{"formula": "intermetallic TaW3Ni2", "sg": "Fmm2", "xc": "DFT-PBEsol", "unit cell volume (24 atoms) [Å³]": 340.3}
{"formula": "intermetallic MgTi2Ga", "sg": "I-4m2", "xc": "DFT-PBEsol", "unit cell volume [Å³]": 133.1, "number of atoms in the cell": 8}
{"formula": "W5Mo", "sg": "P4/mmm", "xc": "DFT-PBEsol", "unit cell volume (Z = 1) [Å³]": 93.78}
{"formula": "TlBi3O4Br2", "sg": "Amm2", "xc": "DFT-r2SCAN", "unit cell volume [Å³]": 426.6, "number of formula units Z": 2}
{"formula": "Y3CuSe6 (yttrium copper selenide)", "sg": "P-1", "xc": "DFT (LDA)", "unit cell volume (Z = 1) [Å³]": 232.6}
{"formula": "Al3C (aluminum carbide)", "sg": "R-3m", "xc": "DFT-r2SCAN", "unit cell volume (hexagonal axes, Z = 3) [Å³]": 160.1}
{"formula": "Al2InP2As", "sg": "Cm", "xc": "MACE-MPA-0 (machine-learned potential)", "unit cell volume (24 atoms) [Å³]": 559.7}
{"formula": "Th4Ni2InGe4 (thorium nickel indium germanide)", "sg": "C2/m", "xc": "DFT-r2SCAN", "unit cell volume [Å³]": 480.7, "number of atoms in the cell": 22}
{"formula": "In2ZrN2S2", "sg": "P-6m2", "xc": "MACE-MPA-0 (machine-learned potential)", "unit cell volume (Z = 1) [Å³]": 128.7}
{"formula": "B2 ScAg", "sg": "Pm-3m", "xc": "PET-OMATPES (a learned potential that was trained on r²SCAN), at its own relaxed structure and not DFT's", "unit cell volume (Z = 1) [Å³]": 40.02, "volume per atom [Å³]": 20.01}
{"formula": "La3TiO6 (lanthanum titanium oxide)", "sg": "P3m1", "xc": "SevenNet-l3i5 (machine-learned potential)", "unit cell volume (Z = 1) [Å³]": 149.4}
{"formula": "Na2Ta2SeS3", "sg": "P3m1", "xc": "DFT-r2SCAN", "unit cell volume (8 atoms) [Å³]": 146.1}